First-principles data

NiPd3Cu12 (space group P4/mmm) / r²SCAN / intensity reflection coefficient at 450 nm: 57 % / intensity reflection coefficient at 550 nm: 62 % / intensity reflection coefficient at 633 nm: 66 % / intensity reflection coefficient at 650 nm: 66 %
In7Te (space group Fm-3m) / r²SCAN / intensity reflection coefficient at 450 nm: 77 % / intensity reflection coefficient at 550 nm: 76 % / intensity reflection coefficient at 633 nm: 75 % / intensity reflection coefficient at 650 nm: 74 %
Ca3NiGa3Si2 (space group P-62m) / r²SCAN / intensity reflection coefficient at 450 nm: 50 % / intensity reflection coefficient at 550 nm: 60 % / intensity reflection coefficient at 633 nm: 57 % / intensity reflection coefficient at 650 nm: 56 %
Zr3NiAu2Zn3 (space group P-62m, hexagonal) / r²SCAN / intensity reflection coefficient at 450 nm: 52 % / intensity reflection coefficient at 550 nm: 57 % / intensity reflection coefficient at 633 nm: 59 % / intensity reflection coefficient at 650 nm: 59 %
Y2MgSe (space group R-3m, rhombohedral) / r2SCAN+rVV10 / intensity reflection coefficient at 450 nm: 46 % / intensity reflection coefficient at 550 nm: 47 % / intensity reflection coefficient at 633 nm: 49 % / intensity reflection coefficient at 650 nm: 47 %
HfRh4Zn2Ga (space group P4/mmm, tetragonal) / r²SCAN / intensity reflection coefficient at 450 nm: 48 % / intensity reflection coefficient at 550 nm: 51 % / intensity reflection coefficient at 633 nm: 47 % / intensity reflection coefficient at 650 nm: 48 %
LaSc2Ga6 (space group P6/mmm) / r²SCAN / intensity reflection coefficient at 450 nm: 45 % / intensity reflection coefficient at 550 nm: 49 % / intensity reflection coefficient at 633 nm: 52 % / intensity reflection coefficient at 650 nm: 52 %
PdAu2Bi (space group F-43m, cubic) / r²SCAN / intensity reflection coefficient at 450 nm: 54 % / intensity reflection coefficient at 550 nm: 70 % / intensity reflection coefficient at 633 nm: 62 % / intensity reflection coefficient at 650 nm: 61 %
Mg4Pt2AgAu (space group R-3m) / r²SCAN / intensity reflection coefficient at 450 nm: 72 % / intensity reflection coefficient at 550 nm: 75 % / intensity reflection coefficient at 633 nm: 72 % / intensity reflection coefficient at 650 nm: 74 %
Pd2PtAu6 (space group C2/m) / r²SCAN / intensity reflection coefficient at 450 nm: 54 % / intensity reflection coefficient at 550 nm: 61 % / intensity reflection coefficient at 633 nm: 64 % / intensity reflection coefficient at 650 nm: 65 %
Nb4InB2As (space group P-6m2, hexagonal) / r²SCAN / intensity reflection coefficient at 450 nm: 49 % / intensity reflection coefficient at 550 nm: 48 % / intensity reflection coefficient at 633 nm: 48 % / intensity reflection coefficient at 650 nm: 48 %
Y2Mg3Ag4 (space group P-3m1, trigonal) / r²SCAN / intensity reflection coefficient at 450 nm: 47 % / intensity reflection coefficient at 550 nm: 55 % / intensity reflection coefficient at 633 nm: 67 % / intensity reflection coefficient at 650 nm: 67 %
Mn3Ni9Ga3Al (space group Pm-3m, cubic) / r²SCAN / intensity reflection coefficient at 450 nm: 48 % / intensity reflection coefficient at 550 nm: 51 % / intensity reflection coefficient at 633 nm: 49 % / intensity reflection coefficient at 650 nm: 49 %
Co4Au2Si7 (space group C2/m, monoclinic) / r²SCAN / intensity reflection coefficient at 450 nm: 42 % / intensity reflection coefficient at 550 nm: 44 % / intensity reflection coefficient at 633 nm: 50 % / intensity reflection coefficient at 650 nm: 50 %
Y2Ga3Sn3 (space group Pmmm, orthorhombic) / r²SCAN / intensity reflection coefficient at 450 nm: 70 % / intensity reflection coefficient at 550 nm: 71 % / intensity reflection coefficient at 633 nm: 72 % / intensity reflection coefficient at 650 nm: 72 %
Pd2SnSb (space group Pmma, orthorhombic) / r²SCAN / intensity reflection coefficient at 450 nm: 55 % / intensity reflection coefficient at 550 nm: 68 % / intensity reflection coefficient at 633 nm: 69 % / intensity reflection coefficient at 650 nm: 68 %
Ag3Sc2SnSe6 (space group C2/m, monoclinic) / r²SCAN / intensity reflection coefficient at 450 nm: 37 % / intensity reflection coefficient at 550 nm: 34 % / intensity reflection coefficient at 633 nm: 30 % / intensity reflection coefficient at 650 nm: 30 %
fcc Y (space group Fm-3m, cubic) / r²SCAN / intensity reflection coefficient at 450 nm: 54 % / intensity reflection coefficient at 550 nm: 56 % / intensity reflection coefficient at 633 nm: 56 % / intensity reflection coefficient at 650 nm: 56 %
Y3Zn8 (space group Immm, orthorhombic) / r²SCAN / intensity reflection coefficient at 450 nm: 36 % / intensity reflection coefficient at 550 nm: 50 % / intensity reflection coefficient at 633 nm: 65 % / intensity reflection coefficient at 650 nm: 67 %
La4RhPSe2 (space group P2/m, monoclinic) / r2SCAN+rVV10 / intensity reflection coefficient at 450 nm: 36 % / intensity reflection coefficient at 550 nm: 34 % / intensity reflection coefficient at 633 nm: 33 % / intensity reflection coefficient at 650 nm: 33 %
HfWZn4 (space group F-43m) / r²SCAN / intensity reflection coefficient at 450 nm: 47 % / intensity reflection coefficient at 550 nm: 47 % / intensity reflection coefficient at 633 nm: 47 % / intensity reflection coefficient at 650 nm: 46 %
Sc4Co3In (space group P4/mmm) / r²SCAN / intensity reflection coefficient at 450 nm: 49 % / intensity reflection coefficient at 550 nm: 45 % / intensity reflection coefficient at 633 nm: 44 % / intensity reflection coefficient at 650 nm: 45 %
YbRu2Ge2 (space group I4/mmm, tetragonal) / r²SCAN / intensity reflection coefficient at 450 nm: 41 % / intensity reflection coefficient at 550 nm: 44 % / intensity reflection coefficient at 633 nm: 46 % / intensity reflection coefficient at 650 nm: 45 %
face-centered cubic Zr / r²SCAN / intensity reflection coefficient at 450 nm: 52 % / intensity reflection coefficient at 550 nm: 54 % / intensity reflection coefficient at 633 nm: 59 % / intensity reflection coefficient at 650 nm: 60 %